First-principles data

* Rb₂CdZnBi₂ (P6̄m2, hexagonal): PBEsol0 volume of the conventional unit cell 223.4 Å³, number of formula units Z 1
* Ti3Nb3Al2C4 (P3m1): PBEsol cell volume V 152.8 Å³, number of formula units Z 1